formula; space group; system; method; result
NaNbSe2; P63/mmc; at 600 K; r2SCAN; "lattice thermal conductivity (a) 5.8 W/(m K); lattice thermal conductivity (b) 5.8 W/(m K); lattice thermal conductivity (c) 1.9 W/(m K)"
TlPrTe2; R-3m; at 300 K; r2SCAN+rVV10; "lattice thermal conductivity 1.2 W/(m K); isotopically pure lattice thermal conductivity 1.2 W/(m K); lattice thermal conductivity in 100 nm grains 0.94 W/(m K); lattice thermal diffusivity 1.1 mm²/s; isochoric heat capacity 1.12 MJ/(m³ K); heat capacity weighted anharmonic linewidth percent of frequency 3.4"
CdAsP; I212121, No. 24; at 300 K; r2SCAN; "lattice thermal conductivity 4.2 W/(m K); isotopically pure lattice thermal conductivity 4.3 W/(m K); lattice thermal conductivity in 100 nm grains 2.4 W/(m K); lattice thermal diffusivity 2.6 mm²/s; isochoric heat capacity 1.60 MJ/(m³ K); heat capacity weighted anharmonic linewidth percent of frequency 1.6"
BaY2GeN4; Cmcm; at 600 K; r2SCAN; "lattice thermal conductivity (a) 4.5 W/(m K); lattice thermal conductivity (b) 3.1 W/(m K); lattice thermal conductivity (c) 3.4 W/(m K)"
Ce3FeAlS7; P63, No. 173; at 300 K; r2SCAN; "lattice thermal conductivity (a) 0.69 W/(m K); lattice thermal conductivity (b) 0.69 W/(m K); lattice thermal conductivity (c) 1.2 W/(m K)"
La2ScGaO6; P21/c, No. 14; at 300 K; r2SCAN; "lattice thermal conductivity 4.7 W/(m K); isotopically pure lattice thermal conductivity 4.7 W/(m K); lattice thermal conductivity in 100 nm grains 3.0 W/(m K); lattice thermal diffusivity 1.8 mm²/s; isochoric heat capacity 2.67 MJ/(m³ K); heat capacity weighted anharmonic linewidth percent of frequency 2.8"
Rb6Si2O7; P21/c, No. 14; at 300 K; r2SCAN; "lattice thermal conductivity (b) 0.73 W/(m K); lattice thermal conductivity (c) 0.67 W/(m K)"
Mg3Mn2O8; Cmce, No. 64; at 300 K; r2SCAN+U; "lattice thermal conductivity (a) 8.9 W/(m K); lattice thermal conductivity (b) 7.9 W/(m K); lattice thermal conductivity (c) 9.7 W/(m K)"
wurtzite ZnS; P63mc, No. 186; at 600 K; r2SCAN; "lattice thermal conductivity (a) 14 W/(m K); lattice thermal conductivity (b) 14 W/(m K); lattice thermal conductivity (c) 15 W/(m K)"
monoclinic InNbO4; -; at 600 K; r2SCAN; "lattice thermal conductivity 4.9 W/(m K); isotopically pure lattice thermal conductivity 4.9 W/(m K); lattice thermal conductivity in 100 nm grains 3.8 W/(m K); lattice thermal diffusivity 1.5 mm²/s; isochoric heat capacity 3.16 MJ/(m³ K); heat capacity weighted anharmonic linewidth percent of frequency 4.0"
BaCdAsF; P4/nmm, No. 129; at 300 K; r2SCAN; "lattice thermal conductivity 3.1 W/(m K); isotopically pure lattice thermal conductivity 3.2 W/(m K); lattice thermal conductivity in 100 nm grains 2.1 W/(m K); lattice thermal diffusivity 1.9 mm²/s; isochoric heat capacity 1.69 MJ/(m³ K); heat capacity weighted anharmonic linewidth percent of frequency 2.6"
Ba4OF6; P42/nmc; at 300 K; r2SCAN; "lattice thermal conductivity (a) 4.3 W/(m K); lattice thermal conductivity (b) 4.3 W/(m K); lattice thermal conductivity (c) 3.7 W/(m K)"
La5Y3O12; I212121, No. 24; at 300 K; r2SCAN; "lattice thermal conductivity 5.6 W/(m K); isotopically pure lattice thermal conductivity 5.6 W/(m K); lattice thermal conductivity in 100 nm grains 3.1 W/(m K); lattice thermal diffusivity 2.7 mm²/s; isochoric heat capacity 2.06 MJ/(m³ K); heat capacity weighted anharmonic linewidth percent of frequency 2.1"
Lu6IrO12; R-3, No. 148; at 300 K; r2SCAN; "lattice thermal conductivity 4.1 W/(m K); isotopically pure lattice thermal conductivity 4.1 W/(m K); lattice thermal conductivity in 100 nm grains 2.8 W/(m K); lattice thermal diffusivity 1.6 mm²/s; isochoric heat capacity 2.58 MJ/(m³ K); heat capacity weighted anharmonic linewidth percent of frequency 2.1"
Mg14CoMnO16; P4/mmm, No. 123; at 300 K; r2SCAN+U; "lattice thermal conductivity 27 W/(m K); isotopically pure lattice thermal conductivity 28 W/(m K); lattice thermal conductivity in 100 nm grains 12 W/(m K); lattice thermal diffusivity 8.1 mm²/s; isochoric heat capacity 3.30 MJ/(m³ K); heat capacity weighted anharmonic linewidth percent of frequency 0.90"
MgAl10O16; R3m, No. 160; at 600 K; r2SCAN; "lattice thermal conductivity 11 W/(m K); isotopically pure lattice thermal conductivity 11 W/(m K); lattice thermal conductivity in 100 nm grains 8.3 W/(m K); lattice thermal diffusivity 2.9 mm²/s; isochoric heat capacity 3.93 MJ/(m³ K); heat capacity weighted anharmonic linewidth percent of frequency 1.9"